Computed values

| Crystal | Symmetry | System | Theory | Remark | Result |
|---|---|---|---|---|---|
| anorpiment (As2S3) | - | neutral vacancy on the As sublattice, 2i site at (0.39, 0.36, 0.67), As-rich conditions | r2SCAN+rVV10 | - | unrelaxed formation energy 3.93 eV; change of net moment 1 μB |
| Sc7Si2Te2 | Imm2 | neutral vacancy on the Sc sublattice, lattice site 2a (0 0 0), μ_Sc at the Sc-rich limit | r2SCAN | - | unrelaxed formation energy 1.63 eV; change of net moment 5.7 μB |
| MoSn2 | P6222 | neutral vacancy on the Mo sublattice, 3c site (0.5, 0, 0), under Mo-rich conditions | r2SCAN | - | unrelaxed formation energy 1.09 eV; change of net moment 0.0 μB |
| orthorhombic NiSi | Pnma | neutral vacancy on the Ni sublattice, nickel chemical potential at its upper limit | r2SCAN | - | unrelaxed formation energy 2.35 eV; change of net moment 0.0 μB |
| YAlC | Cmcm | neutral Al vacancy, Al-rich | r2SCAN+rVV10 | - | unrelaxed formation energy 3.98 eV |
| Ti3Se4 | C2/m | neutral vacancy on the Se sublattice, 4i site at (0.37, 0, 0.03), Se-rich conditions | r2SCAN | - | unrelaxed formation energy 4.02 eV |
| YZnSn2 | P4/nmm | neutral vacancy on the Sn sublattice, 2c site (0.25, 0.25, 0.82), under Sn-rich conditions | r2SCAN | - | unrelaxed formation energy 1.67 eV |
| BaAu3Ge | P4/nmm | neutral vacancy on the Ba sublattice, barium chemical potential at its upper limit | r2SCAN | - | unrelaxed formation energy 3.56 eV |
| CuZnTi(PO4)3 | R3c | neutral vacancy on the Ti sublattice, titanium chemical potential at its upper limit | r2SCAN | - | unrelaxed formation energy 17.79 eV |
| Cu2InBS4 | I-4 | neutral vacancy on the Cu sublattice, 2c site (0, 0.5, 0.25), under Cu-rich conditions | r2SCAN | - | unrelaxed formation energy 0.71 eV |
| CoNb3S6 | P6322 | neutral S vacancy, S-rich | r2SCAN | - | unrelaxed formation energy 3.64 eV; change of net moment 1 μB |
| Heusler ScNi2In | - | neutral vacancy on the In sublattice, indium chemical potential at its upper limit | r2SCAN | ends as Ni on In's site beside a vacancy of Ni | unrelaxed formation energy 3.59 eV; change of net moment 0.0 μB |